DFT results

rock-salt LaSe [#225] / r2SCAN / unit cell volume 227.7 Å³ / number of formula units Z 4 / volume per atom 28.47 Å³
Ga2Sc [#141] / r2SCAN / unit cell volume (Z = 8) 425.3 Å³
GeSiCSn [#156] / r2SCAN / unit cell volume (Z = 2) 148.3 Å³ / volume per atom 18.54 Å³
BiZnK [#187] / LDA / unit cell volume (Z = 1) 94.17 Å³
CuCoRuW [#47] / r2SCAN / unit cell volume (Z = 1) 50.71 Å³
AlBi3O6 [#146] / r²SCAN+rVV10 / unit cell volume (hexagonal axes, Z = 3) 417.6 Å³
SrPtGa6 [P4/mmm] / LDA / unit cell volume (8 atoms) 149.6 Å³ / volume per atom 18.70 Å³
La2PSe [#123] / r2SCAN / unit cell volume (Z = 1) 112.3 Å³
Si7C [#215] / PBEsol / unit cell volume (Z = 1) 137.3 Å³
SnO2 [#9] / r2SCAN / unit cell volume (24 atoms) 535.4 Å³ / volume per atom 22.31 Å³
AuCs2HCl6 [#139] / r²SCAN+rVV10 / unit cell volume (20 atoms) 550.0 Å³
SnSrO3 [#74] / rigid-ion Morse (force field) / unit cell volume 267.6 Å³ / number of formula units Z 4 / volume per atom 13.38 Å³
SnInNi3Se2 [#166] / r2SCAN / unit cell volume (hexagonal axes, 21 atoms) 358.9 Å³
Mo6W5Ta [#71] / r2SCAN / unit cell volume (24 atoms) 381.6 Å³
α-NaS [#189] / PET-OMat-S (machine-learned potential) / unit cell volume 275.2 Å³ / number of atoms in the cell 12 / volume per atom 22.93 Å³
Cr2MoTe6 [C2/m] / rVV10 (remark: doubtful) / unit cell volume (Z = 2) 479.2 Å³